Calculated properties

Task: estimate the r2SCAN+U shifted to the HSE06 gap result for parabrandtite (Ca<sub>2</sub>Mn(AsO<sub>4</sub>)<sub>2</sub>·2H<sub>2</sub>O).
Answer: refractive index n for 589 nm light polarised at 14° to the c axis 1.73, refractive index for 589 nm light polarised at an angle of 30° to the a-axis 1.74 and refractive index at 589 nm in a direction 32° from the b axis 1.74

Task: estimate the r2SCAN+U result for GaCrWO6 (space group P42nm) (at 600 K).
Answer: κ<sub>L</sub> ∥ a (within one 100 nm grain) 4.2 W/(m K), lattice thermal conductivity along the b axis within a single 100 nm grain 4.2 W/(m K) and lattice contribution to the thermal conductivity along c within one grain of size 100 nm 3.4 W/(m K)

Task: estimate the r2SCAN+rVV10 shifted to the HSE06 gap result for Ce1 Cl8 Cu1 Na2 (space group No. 2).
Answer: theoretical offset of the absorption onset above the band gap 0.11 eV, direct contribution to the absorption coefficient at 589 nm 0.00 per μm and maximum theoretical PV efficiency for a 0.5-micrometer-thick absorber (direct absorption only) 12.3 %

Q: What does r²SCAN give for PdSnF6 (space group P-31c)?
A: The mean Pd spin magnetic moment including the spin polarization it induces is 2 μB.

Task: estimate the r²SCAN result for LaPt2Ga2 (space group I4/mmm).
Answer: mean La Bader volume 21.5 Å³, mean Pt Bader volume 22.9 Å³ and mean Ga Bader volume 15.3 Å³

Q: What does PET-OMat-S (machine-learned potential) give for MgCdGe2BiAs3 (space group P1)?
A: The atomic volume is 28.1 Å³/atom.

Task: estimate the PBEsol result for Mg1 O3 Zn2 (space group No. 36).
Answer: frequency of the lowest Γ-point optical mode (negative values denote imaginary frequencies) 103.3 cm-1, mean high-frequency relative permittivity 4.084 and n<sub>avg</sub> (long-wavelength limit, mean over directions) 2.021

Task: estimate the r²SCAN result for Ga1 Sr4 Zn2 (space group No. 166).
Answer: imaginary part of the interband dielectric function at 0.5 eV 64, imaginary part of the interband dielectric function at 0.75 eV 56, imaginary part of the interband dielectric function at 1 eV 39, imaginary part of the interband dielectric function at 1.25 eV 26, imaginary part of the interband dielectric function at 1.5 eV 16 and imaginary part of the interband dielectric function at 2 eV 9.5

Task: estimate the r2SCAN+rVV10 result for CaLa2InN (space group P4/mmm).
Answer: theoretical bandgap energy 0.00 eV

Q: What does HSE06 give for I12 Ru1 Y7 (space group No. 148)?
A: The theoretical bandgap energy is 0.29 eV.

Task: estimate the r²SCAN result for Ca1 La6 Y5 (space group No. 12).
Answer: cohesive energy per atom 3.82 eV/atom and density ρ 5.03 g/cm^3

Task: estimate the HSE06 result for C32 Cl16 Cu1 N8 (space group No. 12).
Answer: theoretical minimum direct band gap 1.34 eV

Task: estimate the r²SCAN result for H6 Ir1 K2 Na1 (space group No. 225).
Answer: frequency of the lowest Γ-point optical mode (negative values denote imaginary frequencies) 128.3 cm-1, mean high-frequency relative permittivity 3.220, n<sub>avg</sub> (long-wavelength limit, mean over directions) 1.794 and double refraction (n<sub>e</sub> − n<sub>o</sub>) 0.000

Q: What does r²SCAN give for F6 Pd1 Zn1 (space group No. 148) (evaluated at temperature T = 300 K)?
A: The frequency at 50% cumulative lattice thermal conductivity for 100 nm grains is 71 cm-1 and the frequency at 90% cumulative lattice thermal conductivity for 100 nm grains is 148 cm-1.

Q: What does r2SCAN + SOC give for Cl6 Fr2 Li1 Lu1 (space group No. 225)?
A: The valence-band spin-splitting energy is 0.00 meV, the valence-band spin-splitting strength α<sub>v</sub> is 0.00 eV Å, the conduction-band split-off energy is 0.19 eV, the spin-splitting energy ΔE (CB) is 0.00 meV and the linear spin-splitting coefficient of the conduction band is 0.00 eV Å.

Task: estimate the LDA result for Pb2 S1 Se2 Sn1 (space group No. 164).
Answer: heat of formation -0.52 eV/atom

Task: estimate the r²SCAN result for Ag1 Zn3 (space group No. 59).
Answer: D(E<sub>F</sub>) 0.21 per eV per atom

Q: What does r²SCAN give for Cr1 Ru1 V4 (space group No. 65)?
A: The atomic volume is 12.8 Å³/atom.

Task: estimate the r²SCAN result for Ac3 Cs4 O8 Y1 (space group No. 166).
Answer: cesium 5p occupation number per atom 5.9, band center ε_5p − E<sub>VBM</sub> of occupied Cs states -8.29 eV, yttrium 4d occupation number per atom 1.2, band center ε_4d − E<sub>VBM</sub> of occupied Y states -1.52 eV, actinium 6d occupation number per atom 1.2 and band center ε_6d − E<sub>VBM</sub> of occupied Ac states -1.66 eV

Q: What does r2SCAN+rVV10 give for As1 Bi1 La4 Te2 (space group No. 10)?
A: The elastic stiffness C44 is 51.5 GPa, the elastic stiffness C55 is 50.2 GPa, the elastic stiffness C66 is 35.3 GPa, the elastic stiffness C15 is -22.3 GPa, the elastic stiffness C25 is 22.3 GPa and the elastic stiffness C35 is -0.7 GPa.

Task: estimate the HSE06 result for Br1 Cd3 I2 P1 (space group No. 6).
Answer: theoretical bandgap energy 2.19 eV

Q: What does r²SCAN give for Y3ZnN (space group Cmcm) (remark: metallic, and in good metals electrons carry most of the heat)?
A: The ratio of bulk to shear moduli (K/G) is 1.73, the longitudinal wave velocity is 5.15 km s⁻¹, the shear-wave speed c<sub>s</sub> is 2.94 km s⁻¹, the Debye velocity is 3.27 km s⁻¹, the T<sub>D</sub> is 351 K and the theoretical minimum κ<sub>L</sub> is 0.80 W/(m K).

Task: estimate the r²SCAN result for LaCuAsP (space group Imm2).
Answer: La-site V<sub>zz</sub> 4.32 ×10²¹ V/m², asymmetry parameter of the electric field gradient at La 0.53, magnitude of the La quadrupole coupling constant 21.5 MHz, highest ν<sub>NQR</sub>(La) 4.48 MHz, Cu-site V<sub>zz</sub> -1.19 ×10²¹ V/m² and asymmetry parameter of the electric field gradient at Cu 0.29

Q: What does HSE06 + SOC give for electron transport in CsCl-type rubidium bromide?
A: The Seebeck coefficient α for a doping density of 1e+18/cm³ at 900 K is -489 μV/K, the Seebeck coefficient α for a doping density of 1e+19/cm³ at 900 K is -294 μV/K and the Seebeck coefficient α for a doping density of 1e+20/cm³ at 900 K is -121 μV/K.

Q: What does SevenNet-l3i5 (machine-learned potential) give for Pd1 Sb2 U1 (space group No. 129) (biaxial ε<sub>∥</sub> = +2%, (001) plane)?
A: The atomic volume is 23.3 Å³/atom.

Q: What does r²SCAN give for LaAu3Sb2 (space group P-1)?
A: The D(E<sub>F</sub>) is 0.15 per eV per atom.

Task: estimate the PET-MAD-S 1.6 (machine-learned potential) result for ordered ZnPbAs<sub>0.5</sub>PSb<sub>0.5</sub> (space group No. 5).
Answer: frequency of the lowest Γ-point optical mode (negative values denote imaginary frequencies) 52.12 cm-1

Q: What does r2SCAN+rVV10 give for BaHgSbH (space group P3m1)?
A: The barium 5p occupation number per atom is 6.0, the band center ε_5p − E<sub>VBM</sub> of occupied Ba states is -13.56 eV, the mercury 5d occupation number per atom is 9.9, the band center ε_5d − E<sub>VBM</sub> of occupied Hg states is -7.54 eV, the antimony 5s occupation number per atom is 1.8 and the band center ε_5s − E<sub>VBM</sub> of occupied Sb states is -9.00 eV.

Q: What does HSE06 give for a Ga-on-Ti substitution (Ga<sub>Ti</sub>) in non-crystalline TiO<sub>2</sub> (site-to-site average) (remark: this method missed its lab check; a learned potential made the glass; only 3 of 6 sites gave a value)?
A: The E<sub>t</sub> − E<sub>V</sub>, vertical transition 0 → -1 is 2.76 eV and the vertical charge transition level below the CBM, charge 0 to -1 is 1.50 eV.

Q: What does MACE-MPA-0 (machine-learned potential) give for Ge2 Mo1 Si1 Ti3 W2 (space group No. 38)?
A: The G<sub>Hill</sub> is 90.07 GPa, the Young's modulus (Voigt–Reuss–Hill average) is 234.5 GPa, the ω<sub>max</sub>(Γ) of the simulation cell is 484.6 cm-1, the mixing enthalpy with respect to P-62m Ti<sub>3</sub>Mo<sub>3</sub>Ge<sub>2</sub>Si and P-62m Ti<sub>3</sub>W<sub>3</sub>Ge<sub>2</sub>Si is -1.954 meV atom⁻¹, the polycrystalline Poisson's ratio ν (Hill average) is 0.302 and the polycrystalline longitudinal sound velocity is 5.851 km s⁻¹.

Task: estimate the r²SCAN result for Au2 C1 Y6 (space group No. 14).
Answer: Fermi-level DOS projected onto Y 4d orbitals (per eV per Y atom) 1.30, Fermi-level DOS projected onto Au 5d orbitals (per eV per Au atom) 0.082 and Fermi-level DOS projected onto C 2p orbitals (per eV per C atom) 0.22

Task: estimate the Stillinger-Weber (force field) result for Cd2 Hg1 S6 Zn3 (space group No. 156).
Answer: B<sub>0</sub> 82 GPa